Computed values

crystal, symmetry, theory, remark, result
Ca4Au3Ga, Pmm2, r2SCAN, -, volume of the unit cell (Z = 1) 203.0 Å³
Hf2CTe2, I4/mmm, PBE+D3(BJ), -, volume of the conventional unit cell (Z = 2) 245.9 Å³
Hg2Mo2As3PSe4, Pm, r²SCAN+rVV10, -, cell volume 274.1 Å³; number of formula units Z 1
V4SnC2P, P-6m2, r2SCAN, -, cell volume 97.84 Å³; number of formula units Z 1
InPO4, I-4, MACE-MPA-0 (machine-learned potential), -, conventional cell volume 222.9 Å³; number of atoms in the cell 12
Cs4Pd2Te3Se, Pm, r2SCAN, -, unit cell volume (10 atoms) 370.8 Å³; volume per atom 37.08 Å³
TaP2, P-1, PBEsol, -, unit cell volume (Z = 2) 93.34 Å³
LiPd2In, Fm-3m, PBEsol, -, conventional cell volume 243.5 Å³; number of atoms in the cell 16
Ba2RhZn3, Fmmm, r2SCAN, -, unit cell volume 1288 Å³; number of atoms in the cell 48
MnPtNi2, R-3m, vdW-DF, not the ground state, "volume of the unit cell (hexagonal axes, 12 atoms) 163.7 Å³; volume per atom 13.65 Å³"
In2Ga2NSb3, P3m1, PET-OMat-S (machine-learned potential), -, unit cell volume (8 atoms) 228.7 Å³; volume per atom 28.59 Å³
B6C12N7, R-3c, r²SCAN+rVV10, -, unit cell volume (hexagonal axes) 2652 Å³; number of atoms in the cell 300
InSb-IV, Cmcm, MACE-MPA-0 (machine-learned potential), doubtful: it relaxed to a cell whose proportions differ from the given one's by over 8%, unit cell volume (24 atoms) 705.1 Å³
Pt5AgSi, P4/mmm, r2SCAN, -, volume of the unit cell 109.4 Å³; number of formula units Z 1
In2Ga2PAs3, R3m, optB86b-vdW, -, cell volume V (hexagonal axes) 608.4 Å³; number of formula units Z 3
Cs2Sb2Al2O7, P-3m1, LDA, -, cell volume V (13 atoms) 238.4 Å³; volume per atom 18.34 Å³
NaAgNi2V2O8, P-1, r²SCAN+rVV10, -, cell volume 367.4 Å³; number of formula units Z 2
LaZrN2, Fd-3m, r2SCAN, -, volume of the conventional unit cell 940.8 Å³; number of atoms in the cell 64
ZrBeBi, Cmcm, r2SCAN, -, unit cell volume (12 atoms) 263.4 Å³
β-Mg2P2O7, C2/m, PBEsol, -, volume of the conventional unit cell 234.9 Å³; number of formula units Z 2
Na5TlF8, Immm, r²SCAN+rVV10, -, volume of the conventional unit cell (Z = 2) 406.3 Å³; volume per atom 14.51 Å³
HfPtSi, Pnma, PET-OMAD-S (machine-learned potential), -, cell volume 189.4 Å³; number of atoms in the cell 12; volume per atom 15.78 Å³
Hf6CuTeSe, P-6, r²SCAN+SOC, -, unit cell volume (9 atoms) 177.5 Å³; volume per atom 19.72 Å³
Co2Ni5Si, I4/mmm, r2SCAN, -, unit-cell volume (16 atoms) 168.6 Å³
CrF3, R-3c, r²SCAN+U, -, "unit cell volume (hexagonal axes, Z = 6) 278.4 Å³; volume per atom 11.60 Å³"
Sn2TaS2, R-3m, vdW-DF-cx, -, cell volume (hexagonal axes) 650.4 Å³; number of formula units Z 6
Sr2AuSb, P4/mmm, vdW-DF3-opt2, -, unit cell volume 118.8 Å³; number of atoms in the cell 4
C4H5N3O2, P1, HSE06+D3(BJ), -, volume of the unit cell (14 atoms) 136.1 Å³; volume per atom 9.719 Å³
Al8P5As3, Pm, PBE+D3(BJ), -, unit-cell volume 343.3 Å³; number of formula units Z 1; volume per atom 21.46 Å³
VPdPt, Cmcm, r2SCAN, -, unit-cell volume (Z = 4) 174.2 Å³; volume per atom 14.52 Å³
WPt12, Im-3, r2SCAN, -, unit-cell volume 411.3 Å³; number of formula units Z 2; volume per atom 15.82 Å³
Li9BiSb2, Immm, HSE06, -, cell volume V (Z = 2) 424.4 Å³